Calculations on an amorphous SiO2/HfO2 gate stack with 50% Ga–50% Ta oxide dipole layer with r2SCAN meta-GGA (remark: a learned potential made the glass) yield a threshold-voltage change (ΔV_TH) of 0.022 V, an extra thickness of 2.69 Å and an E_form per cation w.r.t. crystalline oxide of 0.229 eV.
With r2SCAN+U, we obtain for RbCe(SO4)2·H2O in P21/c a H 1s orbital occupancy per atom of 0.4, a DOS-weighted average of E − E_VBM over occupied H 1s states of -8.97 eV, a S 3p orbital occupancy per atom of 1.2, a DOS-weighted average of E − E_VBM over occupied S 3p states of -8.08 eV, an O 2p orbital occupancy per atom of 4.9 and a DOS-weighted average of E − E_VBM over occupied O 2p states of -4.92 eV.
Calculations on SrCa2Ge6 in P6/mmm with r2SCAN meta-GGA yield an unscreened free-carrier plasma energy ħω_p of 5.42 eV, a smallest principal value of unscreened ħω_p of 3.78 eV, an energy of the lowest-lying plasmon of 13.49 eV, a localized surface plasmon resonance quality factor −ε_1/ε_2 at 633 nm of 0.16 and a solar absorptivity of the opaque material of 39 %.
Calculations on InCrNbO7 in P-3 with r2SCANh yield a theoretical direct band gap of 3.30 eV, a density ρ of 4.45 g/cm^3 and an energy above the lowest-energy combination of other phases of 118 meV/atom.
With r2SCAN meta-GGA, we obtain for Sr2Rh3PtSb4 in P-4m2, no. 115 a Rh 4d orbital occupancy per atom of 8.6, a Rh 4d-band center vs. E_F (occupied states) of -2.49 eV, a Pt 5d orbital occupancy per atom of 9.2, a Pt 5d-band center vs. E_F (occupied states) of -3.55 eV, a Sb 5s orbital occupancy per atom of 1.6 and a Sb 5s-band center vs. E_F (occupied states) of -10.09 eV.
Calculations on a defect pair of Lu replacing Hf and Al replacing Hf in monoclinic hafnium dioxide with HSE06 hybrid DFT (remark: the host may rearrange around Al_Hf–Lu_Hf(+1); a lower state of Al_Hf–Lu_Hf(+1) may be missing; the host may rearrange around Al_Hf(+1)) yield a binding energy E_b for (Al_Hf-Lu_Hf)⁺ formed from Al_Hf⁺ + Lu_Hf⁰ (isolated defects minus complex) of 1.71 eV.
With DFT-LDA, we obtain for Kr (krypton) in P63/mmc, no. 194 (+1% uniaxial strain along [1-100]) a volume of 37.9 Å^3/atom.
Calculations on Sc3Ir5Si2 in P4/mbm, no. 127 with r2SCAN meta-GGA yield a NN Ir–Si separation of 2.37 Å, a NN Sc–Si separation of 2.70 Å and a NN Sc–Ir separation of 2.75 Å.
Calculations on CrMoSe2S2 in P-6m2, no. 187 (at 300 K) with r2SCAN+rVV10 yield a median group velocity of heat-carrying phonons along the direction of highest thermal conductivity of 2.7 km s⁻¹ and a median heat-carrier lifetime in the most thermally conductive direction of 31 ps.
With HSE06 hybrid DFT, we obtain for antisite In on the Ga site in glassy O-In-Ga-Zn (14.3 at.% In, 14.3 at.% Ga and 14.3 at.% Zn, balance O) (remark: this method missed its lab check; a learned potential made the glass) a std. dev. over sites, vertical level vs. VBM, +1 → 0 of 0.19 eV.
Calculations on TiAl2Si in I4/mmm, no. 139 with r2SCAN meta-GGA yield a ΔE_f of -0.41 eV per atom.
With HSE06 hybrid DFT, we obtain for Al5P2As3 in I-4m2 a volume of 21.9 Å^3/atom.
With r2SCAN+U and HSE06, we obtain for SrVMoO6 in P1, no. 1 (remark: signs depend on the cell's orientation) a piezoelectric strain coefficient d21 of 3.3 pC/N, a piezoelectric strain coefficient d22 of -1.0 pC/N, a piezoelectric strain coefficient d23 of -3.4 pC/N, a piezoelectric strain coefficient d24 of 12.5 pC/N, a piezoelectric strain coefficient d25 of 8.9 pC/N and a piezoelectric strain coefficient d26 of -6.9 pC/N.
Calculations on SrVO3 in I4/mcm, no. 140 with r2SCAN+U yield an AFM ordering temperature (T_N) of 124 K, a mean-field ordering temperature of 171 K, a Weiss temperature of 40 K, a width of the magnon spectrum of 143 meV, a speed of the fastest magnons of 26 km s⁻¹ and a lowest magnon propagation speed of 20 km s⁻¹.
With r2SCAN+rVV10, we obtain for C16H11N3PtS4 in P-1 a H 1s orbital occupancy per atom of 0.6, a DOS-weighted average of E − E_VBM over occupied H 1s states of -7.21 eV, a S 3p orbital occupancy per atom of 4.0 and a DOS-weighted average of E − E_VBM over occupied S 3p states of -3.96 eV.
With PET-MAD-S 1.6 (machine-learned potential), we obtain for In7P6As in R3m a volume of 26.1 Å^3/atom.